| crystal | symmetry | functional | result |
|---|---|---|---|
| Fe2Pt | I41/amd, no. 141 | DFT (r2SCAN) | worst-axis resistivity scaling figure of merit ρ_0 × λ 19.0 ×10⁻¹⁶ Ω m²; spin polarisation of the current 52 % |
| Ca5LaAg6 | Cmmm, no. 65 | DFT (r2SCAN) | worst-axis resistivity scaling figure of merit ρ_0 × λ 16.7 ×10⁻¹⁶ Ω m² |
| SrAl2SnSi | P3m1, no. 156 | DFT (r2SCAN) | worst-axis resistivity scaling figure of merit ρ_0 × λ 152 ×10⁻¹⁶ Ω m² |
| Sc5TiPd6 | Immm, no. 71 | DFT (r2SCAN) | worst-axis resistivity scaling figure of merit ρ_0 × λ 12.8 ×10⁻¹⁶ Ω m² |
| V4ZnGeN2 | P-6m2, no. 187 | DFT (r2SCAN) | worst-axis resistivity scaling figure of merit ρ_0 × λ 90.9 ×10⁻¹⁶ Ω m² |
| BaSr2Au2 | P4/mbm, no. 127 | DFT (r2SCAN) | worst-axis resistivity scaling figure of merit ρ_0 × λ 39.7 ×10⁻¹⁶ Ω m² |
| La3IrIn3Ge2 | P-62m, no. 189 | DFT (r2SCAN) | worst-axis resistivity scaling figure of merit ρ_0 × λ 61.2 ×10⁻¹⁶ Ω m² |
| MnCoPt6 | C2/m | DFT (r2SCAN) | worst-axis resistivity scaling figure of merit ρ_0 × λ 11.3 ×10⁻¹⁶ Ω m²; spin polarisation of the current 34 % |
| Pd8Zn2Bi | C2/m, no. 12 | DFT (r2SCAN) | worst-axis resistivity scaling figure of merit ρ_0 × λ 22.3 ×10⁻¹⁶ Ω m² |
| BaAuAl2Ge | I4mm, no. 107 | DFT (r2SCAN) | worst-axis resistivity scaling figure of merit ρ_0 × λ 77.7 ×10⁻¹⁶ Ω m² |
| Sm2AlGe3 | Pnma, no. 62 | DFT (r2SCAN) | worst-axis resistivity scaling figure of merit ρ_0 × λ 57.7 ×10⁻¹⁶ Ω m² |
| Mn2FePt8 | C2/m, no. 12 | DFT (r2SCAN) | worst-axis resistivity scaling figure of merit ρ_0 × λ 20.8 ×10⁻¹⁶ Ω m²; spin polarisation of the current 27 % |